Simulation summary

crystal  space group  system  method  remark  result
triclinic MgFeSn2O6  P1  -  r2SCAN+U  -  single-crystal elastic constant C45 -7.2 GPa; single-crystal elastic constant C46 -0.2 GPa; single-crystal elastic constant C56 -8.3 GPa
monoclinic BaZn2(PO4)2  P21/c  Zn on the Ba site (ZnBa)  r2SCAN with HSE06 band edges  -  (0/+) donor level above the valence band 1.46 eV; (0/+) donor level below the conduction band 4.66 eV; (2-/0) transition level above the valence band 4.75 eV; (2-/0) transition level below the conduction band 1.37 eV
monoclinic Au3Zn2Al2  C2/m  -  r²SCAN  -  ⟨q_Bader⟩(Au) -1.58 e; ⟨q_Bader⟩(Zn) 0.47 e; ⟨q_Bader⟩(Al) 1.90 e
CeAlCO  R-3m  -  r²SCAN  -  volume magnetization μ0M 0.009 T; DOS spin polarization at EF -24 %
theta-Al2O3  C2/m  Ga on Al's site next to N on O's site  HSE06  -  binding energy (EF at the VBM, positive = bound) -0.63 eV; binding energy (EF at midgap, positive = bound) 0.31 eV; binding energy (EF at the CBM, positive = bound) 0.31 eV; binding energy (neutral pair from neutral constituents, positive = bound) 0.26 eV
orthorhombic Mg2PdGa3  Pmm2  -  r²SCAN  -  calculated band gap 0.00 eV
orthorhombic SrAu2In2  Pnma  -  GGA-PBEsol  -  calculated band gap 0.00 eV
monoclinic CaMo2O7  P21  -  r²SCAN  -  single-crystal elastic constant C11 63.2 GPa; single-crystal elastic constant C12 12.2 GPa; single-crystal elastic constant C13 12.1 GPa; single-crystal elastic constant C22 51.6 GPa; single-crystal elastic constant C23 -5.1 GPa; single-crystal elastic constant C33 61.1 GPa
tetragonal Pd2Au2Bi  P4/mbm  Ni replacing Au (NiAu), 1/12 substitution  r²SCAN  doubtful  total magnetization of the cell 1.207 μB; maximum spin magnetic moment on a single atom 1.086 μB
triclinic C4H3Cl4O4Rb  P-1  -  HSE06  -  calculated band gap 5.71 eV
Y2O2(O2)  C2/m  -  GGA-PBEsol  -  bulk modulus B 152 GPa
monoclinic Sc3Ti2NbN6  C2/m  -  r²SCAN  -  Ti-site Vzz -1.06 ×10²¹ V/m²; ηQ(Ti) 0.11; Ti quadrupolar coupling constant CQ (absolute value) 6.32 MHz; highest zero-field quadrupole resonance frequency of the Ti nuclei 1.35 MHz; Nb-site Vzz -1.08 ×10²¹ V/m²; ηQ(Nb) 0.18
FeNi4Cu  Pmmm  -  r²SCAN  -  ρ × λ (worst axis) 11.5 ×10⁻¹⁶ Ω m²; spin polarization P of the electric current 67 %
4H-SiC(0001) contacted by Ni3Si  -  -  r²SCAN  -  interfacial energy per unit area (γ_int) 1.50 J m-2
CsKTiSe3  C2/m  -  r2SCAN+rVV10 shifted to the HSE06 gap  -  index of refraction for b-polarized light (589 nm) 2.28; index of refraction at 3° to the a-axis for a wavelength of 589 nm 2.40; refractive index (589 nm, nearly ⊥ ab plane) 2.52
monoclinic Mg3Mn4S8  C2/m  -  r²SCAN  -  first-neighbor distance r(Mn–S) 2.40 Å; first-neighbor distance r(Mg–S) 2.57 Å
PrZnSn  P63/mmc  -  r2SCAN, for the best-conducting or the mean polarisation  above a zero of ε1 at 0.44 eV that is too damped to count  lowest plasmon energy (best-conducting or mean polarization) 13.01 eV
RbZn4P3  P4/mmm  -  r²SCAN  -  strongest infrared line wavenumber 146 1/cm; IR intensity of the most intense mode 1909 km/mol; infrared intensity sum 3234 km/mol; maximum polar-mode LO frequency ωLO 317 1/cm
orthorhombic La4Si7  C2221  -  r²SCAN  -  Drude plasma frequency 2.06 eV; rms electron group velocity at EF 2.87 ×10⁵ m/s; ρλ 35.9 ×10⁻¹⁶ Ω m²; lowest free-carrier plasma energy 2.01 eV; largest intraband plasma frequency 2.12 eV; resistivity–mean free path product along the best axis 33.1 ×10⁻¹⁶ Ω m²
monoclinic iron(II) titanate (FeTiO3)  Cc  -  r2SCAN+U  -  average Bader volume of Fe 9.4 Å³; average Bader volume of Ti 7.0 Å³; average Bader volume of O 12.1 Å³
monoclinic Li5SiSb4  C2/m  -  r²SCAN  -  magnetic moment per atom 0.00 μB per atom
tetragonal BaS3(100)/tetragonal Ba2SnO4(001) heterointerface  -  -  r2SCAN+rVV10 with HSE06 band edges  -  valence band offset ΔEv (positive if lower in Ba2SnO4) -0.248 eV; conduction band offset ΔEc (positive if lower in Ba2SnO4) -2.22 eV
orthorhombic MgAl2Se4  Pnma  -  r²SCAN  -  mean atomic volume 22.6 Å3/atom
LuAlB4  Pbam  -  r²SCAN  -  calculated band gap 0.00 eV